First-principles data

| Compound | Space group | System | measured | Theory | Remark | Result |
|---|---|---|---|---|---|---|
| Pnma Sb2S3(100) on Amm2 BaTiO3(010) | - | - | - | r²SCAN+rVV10 with HSE06 band edges | - | VBO (Sb2S3 − BaTiO3) 1.64 eV; CBO (Sb2S3 − BaTiO3) -0.09 eV |
| BaRhAsO6 | P312, trigonal | - | - | r²SCAN | - | average Ba vibrational frequency ωav 91 cm^-1; average Rh vibrational frequency ωav 274 cm^-1; average As vibrational frequency ωav 282 cm^-1; average O vibrational frequency ωav 455 cm^-1 |
| CaZnGe | P-6m2, hexagonal | - | - | r²SCAN | - | resistivity at 300 K with current parallel to a 88 μΩ cm; resistivity parallel to c at 300 K 350 μΩ cm |
| Hf2TaWSi2 | P21/m, monoclinic | 4/4 SL | - | r²SCAN | - | electronic DOS in a window of about ±0.4 eV centered on the Fermi energy 0.271 states/eV per atom |
| AuTe2Cl | Cmcm, orthorhombic | holes | - | r²SCAN+SOC | The undoped crystal's own electrons and holes change the coefficient by 10 μV/K or more up to 10²⁰ per cm³ at 300 K, up to 10²⁰ at 600 K and up to 10²⁰ at 900 K, and the second set's often at heavier doping and lower temperature too. Those values, of which some even have their sign reversed, hang on the overlap, and on giving electrons and holes the same relaxation time. r2SCAN can close a real gap. HSE06 gives these bands no gap | Seebeck coefficient S at T = 600 K and doping concentration 1e+19 cm⁻³ -2 uV/K; Seebeck coefficient S at T = 600 K and doping concentration 1e+20 cm⁻³ 13 uV/K; Seebeck coefficient S at T = 600 K and doping concentration 1e+21 cm⁻³ 31 uV/K |
| Ba2BiSb | Amm2 | - | - | r²SCAN+rVV10 | - | DOS at EF 0.25 per eV per atom |
| Y3IrAl3SnGe | P-6, hexagonal | - | - | r²SCAN | metallic, and in good metals electrons carry most of the heat | B/G ratio 1.41; compressional wave velocity 5.33 km s⁻¹; speed of sound (transverse waves) 3.22 km s⁻¹; average sound velocity 3.56 km s⁻¹; θD 385 K; theoretical minimum κL 0.87 W m⁻¹ K⁻¹ |
| GaMo4Te4Se4 | F-43m, cubic | - | - | r²SCAN | - | mean atoms-in-molecules (AIM) basin volume for Ga 17.1 Å³; mean atoms-in-molecules (AIM) basin volume for Mo 15.0 Å³; mean atoms-in-molecules (AIM) basin volume for Te 31.1 Å³; mean atoms-in-molecules (AIM) basin volume for Se 26.9 Å³ |
| ZrTiNi2 | R-3m, rhombohedral | - | - | r²SCAN | - | absolute value of eQV_zz/h at the titanium nucleus 46.9 MHz; highest nuclear quadrupole resonance frequency of titanium 10.1 MHz; EFG Vzz (Ni) 1.72 ×10²¹ V/m²; EFG asymmetry parameter η at the Ni site 0.00; absolute value of eQV_zz/h at the nickel nucleus 6.72 MHz; highest nuclear quadrupole resonance frequency of nickel 3.36 MHz |
| Al7P5Se3 | P3m1 | - | - | r²SCAN+rVV10 | - | magnetic moment 0.00 μ_B/atom |
| PrY3S6 | P21/m, monoclinic | - | - | r²SCAN | - | electron DOS effective mass 0.83 m₀; conduction band effective density of states Nc at 300 K 1.9e+19 cm^-3; energy separation between the two lowest conduction bands 0.59 eV; valence-band hole effective mass 0.77 m₀; mh* (DOS) 1.0 m₀; effective density of states for holes at T = 300 K 2.5e+19 cm^-3 |
| Ti2WIn | P4/mmm, tetragonal | [110] axis strained uniaxially by +3% | - | TM | - | electronic DOS in a window of about ±0.2 eV centered on the Fermi energy 0.614 states/eV per atom; Fermi velocity averaged over the Fermi surface 3.481 10⁵ m/s; strain energy per atom 9.792 meV per atom; uniaxial tensile stress (negative in compression) 6.394 GPa |
| ε-InSe | - | - | InSe (γ, R3m): bulk modulus = 24 GPa (single crystal, single-crystal XRD) | r²SCAN+rVV10 | - | bulk elastic modulus 28 GPa |
| C8H7NdO9 | P-1 | (001) surface, ending in O (out of HO) over O, half a plane of C, H, H (out of HO) and HO, from the bulk band edges | - | HSE | 4f levels left out | E_vac − E_CBM 3.88 eV |
| AgGe2O2(AsO4) | C2/c, monoclinic | - | - | r²SCAN | - | As 4s electron count per atom (filled states) 1.5; mean energy of the filled arsenic 4s states measured from the valence band edge -7.71 eV; As 4p electron count per atom (filled states) 1.6; mean energy of the filled arsenic 4p states measured from the valence band edge -4.79 eV; O 2p electron count per atom (filled states) 5.0; mean energy of the filled oxygen 2p states measured from the valence band edge -4.00 eV |
| Ba2MnO4 | I4/mmm, tetragonal | T = 300 K | - | r²SCAN+U | - | κL along a in a single 100 nm grain 5.6 W m⁻¹ K⁻¹; intragrain lattice thermal conductivity along b for a grain size of 100 nm 5.6 W m⁻¹ K⁻¹; intragranular κ_lat along the c axis (grain size 100 nm) 1.9 W m⁻¹ K⁻¹ |
| Mg2In2Bi | P-1, triclinic | - | - | r²SCAN+rVV10 | - | NN Mg–In separation 3.08 angstrom; NN Mg–Bi separation 3.12 angstrom |
| Cs2Yb2BiAs | P4mm | - | - | r²SCAN+rVV10 | - | mean energy of the filled bismuth 6s states measured from the valence band edge -10.82 eV; Bi 6p electron count per atom (filled states) 4.1; mean energy of the filled bismuth 6p states measured from the valence band edge -2.20 eV; As 4s electron count per atom (filled states) 1.5; mean energy of the filled arsenic 4s states measured from the valence band edge -10.56 eV; As 4p electron count per atom (filled states) 4.2 |
| GaSeF | Pnnm | - | - | r²SCAN+rVV10 | - | EFG Vzz (Ga) -3.13 ×10²¹ V/m²; EFG asymmetry parameter η at the Ga site 0.09; absolute value of eQV_zz/h at the gallium nucleus 12.9 MHz; highest nuclear quadrupole resonance frequency of gallium 6.48 MHz; EFG Vzz (Se) -13.4 ×10²¹ V/m²; EFG asymmetry parameter η at the Se site 0.21 |
| Yb2CN2Cl2 | C2/m, monoclinic | - | - | HSE | 4f levels left out | calculated energy gap 6.16 eV |
| Cs3Tl3CdBr8 | R-3m, rhombohedral | - | - | r²SCAN+rVV10 | - | EFG Vzz (Cs) 6.25 ×10²¹ V/m²; EFG asymmetry parameter η at the Cs site 0.63; absolute value of eQV_zz/h at the cesium nucleus 0.518 MHz; highest nuclear quadrupole resonance frequency of cesium 0.106 MHz; EFG Vzz (Tl) -6.96 ×10²¹ V/m²; EFG asymmetry parameter η at the Tl site 0.75 |
| V2Si | Pnma, orthorhombic | - | - | r²SCAN | - | formation energy per atom -0.54 eV per atom |
| Al6As5Sb | R3, rhombohedral | substitutional Sn on the Sb site, 1 of 4 replaced | - | HLE17 | doubtful | total spin magnetic moment of the cell 0.979 μB |
| Zn3O2 | Pmc21, orthorhombic | - | - | r²SCAN | - | ρ 6.05 g/cm³; energy relative to the most stable decomposition products 28 meV per atom; cohesive energy per atom 3.30 eV per atom; density of states at the Fermi level 0.05 per eV per atom |
| AgZnVO4 | I-4, tetragonal | +1.6% equibiaxial strain in (100), other strain components zero | - | r²SCAN+rVV10 | - | calculated direct gap Eg,dir 2.610 eV |
| Na3Am2(BO3)3 | Amm2, orthorhombic | - | - | r²SCAN | - | energy above hull (E_hull) 14 meV per atom; cohesive energy per atom 5.73 eV per atom; ρ 6.01 g/cm³; E_form (SOC) -2.687 eV per atom |
| CoNi3Cu2 | P3m1, trigonal | - | - | EAM (force field) | - | lowest Γ-point phonon frequency excluding acoustic modes (imaginary reported as negative) 65.87 cm^-1 |
| Y2Sn | Pnma, orthorhombic | - | - | r²SCAN | - | magnetic moment 0.00 μ_B/atom |
| ZnInAlO4 | Cmcm | Sc on Zn's site | - | r²SCAN with HSE06 band edges | further charges may be stable | (+/0) charge transition level above the VBM 3.30 eV; (+/0) charge transition level below the CBM 0.03 eV |
| AuSbO2 | R-3m, rhombohedral | - | - | MS0 | - | electronic DOS in a window of about ±0.2 eV centered on the Fermi energy 0.767 states/eV per atom; Fermi velocity averaged over the Fermi surface 3.859 10⁵ m/s |
| Cd3SnTe3S | Cm | - | - | PET-OMAD-S (machine-learned potential) | without LO-TO splitting | highest-frequency Γ mode without LO–TO splitting 290 cm^-1 |
| tetragonal Hf3Te2(001)/cubic VN(100) junction | - | - | - | r²SCAN+rVV10 | - | W_sep 0.54 J m⁻²; smallest cross-interface atomic separation 3.25 angstrom; ΔΦ (Hf3Te2 relative to VN) 0.41 eV |